DFT results

According to r²SCAN, Cu2SiS3 (No. 36) has a mean linear thermal expansion (100 K) of 5.8 ppm/K, a mean linear thermal expansion (200 K) of 9.8 ppm/K, a mean linear thermal expansion (300 K) of 11.3 ppm/K, a mean linear thermal expansion (400 K) of 11.9 ppm/K, a mean linear thermal expansion (500 K) of 12.2 ppm/K and a mean linear thermal expansion (700 K) of 12.5 ppm/K. According to r²SCAN, divanadium carbide (No. 164) has a mean linear thermal expansion (100 K) of 1.8 ppm/K, a mean linear thermal expansion (200 K) of 4.2 ppm/K, a mean linear thermal expansion (300 K) of 5.4 ppm/K, a mean linear thermal expansion (400 K) of 6.1 ppm/K, a mean linear thermal expansion (500 K) of 6.4 ppm/K and a mean linear thermal expansion (700 K) of 6.9 ppm/K. According to r²SCAN+rVV10, MgHgZn2Se4 (I-42m) has a mean linear thermal expansion (100 K) of 1.9 ppm/K, a mean linear thermal expansion (200 K) of 4.8 ppm/K, a mean linear thermal expansion (300 K) of 5.7 ppm/K, a mean linear thermal expansion (400 K) of 6.0 ppm/K, a mean linear thermal expansion (500 K) of 6.1 ppm/K and a mean linear thermal expansion (700 K) of 6.3 ppm/K. According to r²SCAN+U, NiTa2O6 (P42/mnm) has a mean linear thermal expansion (100 K) of 3.2 ppm/K, a mean linear thermal expansion (200 K) of 5.2 ppm/K, a mean linear thermal expansion (300 K) of 6.4 ppm/K, a mean linear thermal expansion (400 K) of 7.0 ppm/K, a mean linear thermal expansion (500 K) of 7.4 ppm/K and a mean linear thermal expansion (700 K) of 7.8 ppm/K. According to r²SCAN, α-Ga4GeO8 (No. 12) has a mean linear thermal expansion (100 K) of 1.1 ppm/K, a mean linear thermal expansion (200 K) of 3.2 ppm/K, a mean linear thermal expansion (300 K) of 4.6 ppm/K, a mean linear thermal expansion (400 K) of 5.4 ppm/K, a mean linear thermal expansion (500 K) of 5.9 ppm/K and a mean linear thermal expansion (700 K) of 6.4 ppm/K. According to r²SCAN, Be2SnGeAs4 (No. 82) has a mean linear thermal expansion (100 K) of 2.2 ppm/K, a mean linear thermal expansion (200 K) of 5.0 ppm/K, a mean linear thermal expansion (300 K) of 6.4 ppm/K, a mean linear thermal expansion (400 K) of 7.1 ppm/K, a mean linear thermal expansion (500 K) of 7.4 ppm/K and a mean linear thermal expansion (700 K) of 7.7 ppm/K. According to r²SCAN, HfNi5 (F-43m) has a mean linear thermal expansion (100 K) of 6.6 ppm/K, a mean linear thermal expansion (200 K) of 9.5 ppm/K, a mean linear thermal expansion (300 K) of 10.3 ppm/K, a mean linear thermal expansion (400 K) of 10.7 ppm/K, a mean linear thermal expansion (500 K) of 10.8 ppm/K and a mean linear thermal expansion (700 K) of 11.0 ppm/K. According to r²SCAN, ZrCuGe2 (No. 129) has a mean linear thermal expansion (100 K) of 7.4 ppm/K, a mean linear thermal expansion (200 K) of 10.4 ppm/K, a mean linear thermal expansion (300 K) of 11.1 ppm/K, a mean linear thermal expansion (400 K) of 11.4 ppm/K, a mean linear thermal expansion (500 K) of 11.6 ppm/K and a mean linear thermal expansion (700 K) of 11.7 ppm/K.